[r2SCAN+rVV10] KBiSe₂ (R-3m): centroid of the occupied Se 4p PDOS (E_VBM = 0) = -1.49 eV
[DFT-r2SCAN] Zr₂Se (P6₃/mmc): magnetic moment per atom = 0.00 μB/atom
[r2SCAN+rVV10] NaAlSiO₄(2 0 1) surface (P2₁3) (remark: perhaps lowered by a distortion): surface energy γ = 1.46 J/m²
[DFT-r2SCAN] Y₃Co₂Cu (P4/mmm): modulus of rigidity (G) = 42.4 GPa, modulus of elasticity in tension = 107 GPa, Poisson's ratio = 0.26, ρ_calc = 6.21 g cm⁻³, bulk modulus under hydrostatic loading = 74.4 GPa, Ranganathan–Ostoja-Starzewski anisotropy index = 0.05
[DFT-r2SCAN] antiperovskite Ca₃SnO: gravimetric heat capacity (T = 300 K) = 0.460 J/(g K)
[mBEEF] Sc₂NiAlO₆ (R3): theoretical band gap = 0.00 eV
[r2SCAN+rVV10] Al(OH)2Br·2H2O (C2/c): electron density-of-states effective mass = 0.44 m_e, effective density of states for electrons at room temperature = 7.3e+18 cm⁻³, energy offset of the second conduction band from the first = 2.31 eV, valence-band hole effective mass = 15 m_e, m*_DOS,h = 15 m_e, N_V (300 K) = 1.4e+21 cm⁻³
[DFT-r2SCAN] BiMg₂ScO₆ (R3): static ε_r = 13.6
[DFT-r2SCAN] Sc4Zr2Ga3N3 (C2/c): free-carrier plasma frequency = 3.35 eV, rms electron group velocity at E_F = 4.21 ×10⁵ m/s, bulk resistivity × electron mean free path = 19.7 ×10⁻¹⁶ Ω m², min. plasma freq. = 1.84 eV, maximum plasma energy ħω_p = 3.91 eV, best-axis ρλ = 14.9 ×10⁻¹⁶ Ω m²
[DFT-r2SCAN] magnesium cobalt hydride (P4/nmm): maximum phonon frequency = 2009 cm⁻¹, mean vibrational frequency = 783 cm⁻¹, θ_D (from mean phonon frequency) = 1502 K, largest gap in the phonon spectrum = 666 cm⁻¹, zero-point energy correction = 145.6 meV per atom, isochoric specific heat capacity (298 K) = 0.906 J/(g K)
[DFT-r2SCAN] K₃Nd₂ErO₆ (C2/m) (remark: 4f levels left out): convex hull distance ΔE_hull = 9 meV per atom, ρ_calc = 5.44 g cm⁻³
[PBEsol+D3] copper indium sulfide (Pnma): theoretical lowest direct bandgap = 0.364 eV [observed: CuInS2 (I-42d): band gap = 1.55 eV (bulk)]
[linear response in r2SCAN] CuAl5 (P4/mmm): EPC constant λ = 0.39
[a dielectric-dependent hybrid with spin–orbit coupling] junction between KNbO₃ and Sr₀.₅Pb₀.₅HfO₃, coherently strained to (001)-oriented KTaO₃ (remark: this method failed a lab check: barrier for electrons): conduction band offset E_c(Sr₀.₅Pb₀.₅HfO₃) − E_c(KNbO₃) = 1.751 eV
[r2SCAN+U+rVV10] Cs₃FeBr₅ (I4/mcm): ΔH_f = -1.68 eV/atom
[HSE06 with spin–orbit coupling] Al0.4375Ga0.5625N/Al0.3125Ga0.6875N on GaN(0001): conduction band offset E_c(Al₀.₃₁₂₅Ga₀.₆₈₇₅N) − E_c(Al₀.₄₃₇₅Ga₀.₅₆₂₅N) = -0.151 eV, theoretical band gap of Al₀.₄₃₇₅Ga₀.₅₆₂₅N = 4.003 eV, theoretical band gap of Al₀.₃₁₂₅Ga₀.₆₈₇₅N = 3.795 eV
[DFT-r2SCAN] Sr₂ZnInO₅ (Cmc2₁): Zn 3d orbital occupancy per atom = 9.9, centroid of the occupied Zn 3d PDOS (E_VBM = 0) = -4.65 eV, In 5s orbital occupancy per atom = 0.6, centroid of the occupied In 5s PDOS (E_VBM = 0) = -4.66 eV, In 5p orbital occupancy per atom = 0.7, centroid of the occupied In 5p PDOS (E_VBM = 0) = -2.76 eV
[DFT-r2SCAN] Ag3Au7Al2 (P-1): V/N = 18.2 Å^3/atom
[DFT-r2SCAN] Sc2MgAg (P4/mmm): B_0 = 68 GPa
[DFT (LDA)] Cu6InSn (P-6m2): V/N = 13.3 Å^3/atom
[PET-MAD-S 1.6 (machine-learned potential)] Pb₂CdS₃ (Immm), biaxially strained by +1.5% in the (001) plane: strain energy per atom = 3.491 meV per atom, mean in-plane stress σ_∥ (positive = tensile) = 1.486 GPa
[r2SCAN+rVV10] ordered HgTe₀.₅Se₀.₅ (R3m): imaginary part of the interband dielectric function at 3 eV = 7.1, imaginary part of the interband dielectric function at 5 eV = 8.0
[DFT-r2SCAN] CaPd3O4 (Pm-3n), (110) surface: electron work function = 4.29 eV
[DFT-r2SCAN] Tb₂OSeF₂ (P6₃/m): mean Bader effective charge Q_B of Tb = 2.18 e, mean Bader effective charge Q_B of O = -1.39 e, mean Bader effective charge Q_B of Se = -1.32 e, mean Bader effective charge Q_B of F = -0.82 e